Computed values

Within r2SCAN+rVV10, SiCO4 (space group P-3m1, #164) is found to have a cell volume (24 atoms) of 353.8 Å³.